At the r²SCAN level, MoSi3C4 (space group P3m1, #156) shows a unit-cell volume (Z = 1) of 88.03 Å³ and a volume per atom of 11.00 Å³. At the r²SCAN level, aluminium orthophosphate (AlPO4) (space group P21, #4) shows a unit-cell volume (12 atoms) of 184.2 Å³.